Calculated properties

crystal	space group	functional	remark	result
Li2CuCo2O6	C2/m	r2SCAN	the magnetic order is undecided	net magnetic moment per formula unit 0.00 μB
Mo2Cl7	Cmm2	r²SCAN+U+rVV10	-	total magnetic moment 0.00 μB per formula unit
hafnium trihydride	Pm-3n	r2SCAN	-	magnetic moment per formula unit 0.00 μB
CaMg2VO4	R-3m	r²SCAN+U	-	magnetic moment 0.00 μB per formula unit
SrCuMnGe2	I-4m2	HSEsol	other calculations of this phase find no net moment	total spin moment 4.12 μB per formula unit
Fe4Ga13	C2/m	r2SCAN	-	net magnetic moment 0.00 μB per formula unit
zirconium disilicide	Fddd	PBE	-	magnetic moment 0.00 μB per formula unit
CoNi2Cu	P4/mmm	PBEsol	-	total magnetic moment per formula unit 2.73 μB
ThIr3B2	P6/mmm	r2SCAN	-	net magnetic moment 0.00 μB/formula unit
Mg3MoN4	I-42m	r2SCAN	-	net magnetic moment 0.00 μB/formula unit
FeNiF4	Cmmm	PBE	-	total magnetic moment 2.31 μB/formula unit
HoAuSi	P63mc	PBE	4f moments left out	magnetic moment 0.00 μB per formula unit